Calculated properties

At the r²SCAN level, Y$_3$CdO (#221) shows a cell volume (Z = 1) of 109.1 Å³ and a volume per atom of 21.82 Å³.

According to PET-OMat-S (machine-learned potential), MgTe (P63mc) has a volume of the conventional unit cell of 414.4 Å³ and a number of atoms in the cell of 12.

According to PET-MAD-S 1.6 (machine-learned potential), Nb4W3Mo (Pm) has a conventional cell volume of 135.5 Å³, a number of atoms in the cell of 8 and a volume per atom of 16.94 Å³.

According to MACE-MPA-0 (machine-learned potential), Cu$_2$MnGeS$_4$ (#42) has a unit-cell volume of 616.6 Å³ and a number of atoms in the cell of 32.

According to r²SCAN, YAgTe$_2$ (#156) has a cell volume of 127.8 Å³, a number of atoms in the cell of 4 and a volume per atom of 31.95 Å³.

At the r²SCAN level, Cs9Mg4P4 (Cmmm) shows a cell volume V of 2149 Å³ and a number of formula units Z of 2.

According to r2SCAN+rVV10, rhombohedral K$_2$Sn$_2$O$_3$ has a cell volume (hexagonal axes) of 435.5 Å³ and a number of formula units Z of 3.

According to r²SCAN, Sm$_2$ZrS$_5$ (#62) has a cell volume V of 674.9 Å³, a number of formula units Z of 4 and a volume per atom of 21.09 Å³.

According to HSE06, 1T-TiS$_2$ has a unit cell volume of 65.52 Å³, a number of atoms in the cell of 3 and a volume per atom of 21.84 Å³.

According to optB86b-vdW, ZrCl (P-3m1) has a cell volume (4 atoms) of 87.76 Å³.

At the SevenNet-l3i5 (machine-learned potential) level, Pd$_6$ZnBBi (#174) shows a cell volume V of 137.4 Å³, a number of atoms in the cell of 9 and a volume per atom of 15.27 Å³.

At the PBEsol level, Sr$_2$PtI (#11) shows a unit cell volume (Z = 2) of 252.7 Å³.

At the LDA level, GeSbSe$_3$ (#148) shows a cell volume V (hexagonal axes, 30 atoms) of 753.3 Å³.

According to mBEEF, K$_2$PBr$_5$ (#107) has a unit cell volume (Z = 2) of 552.6 Å³.

At the r²SCAN level, Mg$_2$In$_6$Ga (#12) shows a unit cell volume of 438.3 Å³, a number of formula units Z of 2 and a volume per atom of 24.35 Å³.

At the PBEsol level, AgSi (#71) shows a conventional cell volume (Z = 4) of 137.0 Å³.

According to PBEsol, MgZn3S3Se (Cm) has a volume of the unit cell of 332.6 Å³, a number of formula units Z of 2 and a volume per atom of 20.79 Å³.

At the HSE06 level, Sr4PBr5 (C2/m) shows a volume of the conventional unit cell of 731.0 Å³ and a number of formula units Z of 2.

According to PBE+U, Cu2VSiO5 (P21) has a cell volume of 198.5 Å³ and a number of atoms in the cell of 18.

At the HISS level, NaGe$_6$ (#63) shows a unit cell volume (Z = 4) of 614.6 Å³ and a volume per atom of 21.95 Å³.

At the r²SCAN level, Mg$_2$Ni$_5$Mn$_4$Al$_2$Ge$_5$O$_{24}$ (#1) shows a volume of the unit cell of 434.3 Å³ and a number of atoms in the cell of 42.

According to LDA, SiBr$_4$ (#121) has a unit cell volume (Z = 2) of 302.4 Å³.

At the HSEsol level, brownmillerite Ca$_2$Fe$_2$O$_5$ shows a cell volume (36 atoms) of 434.2 Å³.

At the LDA level, Na$_3$H$_2$F (#139) shows a volume of the unit cell of 148.2 Å³, a number of formula units Z of 2 and a volume per atom of 12.35 Å³.

At the r²SCAN level, B19 NbPt shows a unit-cell volume of 64.88 Å³, a number of formula units Z of 2 and a volume per atom of 16.22 Å³.

At the LDA level, BeGeBi$_2$ (#160) shows a volume of the unit cell (hexagonal axes) of 320.5 Å³, a number of atoms in the cell of 12 and a volume per atom of 26.71 Å³.

According to mBEEF, Ca$_4$SbTe$_2$Cl (#139) has a unit-cell volume (16 atoms) of 514.6 Å³.

According to r2SCAN+rVV10, NaMgPO4 (P21) has a volume of the unit cell of 721.3 Å³ and a number of formula units Z of 8.

According to PBE+D3(BJ), Pt3S2Se4 (C2/m) has a volume of the conventional unit cell of 343.1 Å³ and a number of formula units Z of 2.

According to PET-OMat-S (machine-learned potential), zincblende GaAs has a unit cell volume (Z = 4) of 190.6 Å³.

According to LDA, Mn$_3$FeSi$_4$ (#146) has a volume of the unit cell (hexagonal axes) of 258.4 Å³ and a number of atoms in the cell of 24.

At the r2SCAN+rVV10 level, C18H19BrO2 (P21) shows a unit cell volume of 716.0 Å³ and a number of atoms in the cell of 80.